First-principles data

Within r2SCAN, Ce₅C₆Br₃ (space group C2/m, monoclinic) is found to have a total magnetic moment per formula unit of 0.00 μB.
MnCoAs (space group F-43m, cubic) was studied in r2SCANh, where its magnetic moment equals 0.07 μB/formula unit.
Within r2SCAN+rVV10, SiS₂ (space group I4₁/acd, tetragonal) is found to have a total magnetic moment of 0.00 μB/formula unit.
BaCaF₄ (space group Cmc2₁, orthorhombic) was studied in r2SCAN+rVV10, where its magnetic moment per formula unit equals 0.00 μB.
Within r2SCAN+U, Ti₇O₉ (space group C2/m, monoclinic) is found to have a total spin moment per formula unit of 0.00 μB.
RbKAgO(NO3) (space group Pca21) was studied in r2SCAN, where its total spin moment equals 0.00 μB/formula unit.
Within r2SCAN, UAuSi (space group P-6m2, hexagonal) is found to have a total spin moment of 0.00 μB/formula unit.
V2O3 (space group R-3) was studied in HSE03 (remark: another spin order may be lower), where its net moment equals 4.0 μB/formula unit.
WVS₄ (space group Cmmm, orthorhombic) was studied in HSE06 (remark: another spin order may be lower), where its magnetic moment equals 2.33 μB per formula unit.
CoPd5Te4 (space group C2) was studied in r2SCAN, where its magnetic moment equals 0.00 μB per formula unit.
Within r2SCAN, Na₂₄BeTe₇F₁₂ (space group P3m1, trigonal) is found to have a total spin moment of 0.00 μB/formula unit.
Within r2SCAN+U, Sc₂Ti₃IrO₁₂ (space group P312, trigonal) (remark: the magnetic order is undecided) is found to have a net magnetic moment of 0.00 μB/formula unit.
Within HSE12s, Sr₃FeCu₂O₆ (space group C2/m, monoclinic) (remark: another spin order may be lower) is found to have a total magnetic moment of 6.0 μB/formula unit.
Within r2SCAN, ScInTe₂ (space group R-3m, rhombohedral) is found to have a magnetic moment per formula unit of 0.00 μB.
Within r2SCAN+rVV10, Sn₄SbTe₃ (space group R-3m, rhombohedral) is found to have a magnetic moment per formula unit of 0.00 μB.
Ti₂Fe₂AlC₃ (space group P6₃/mmc, hexagonal) was studied in r2SCAN, where its total magnetic moment per formula unit equals 0.00 μB.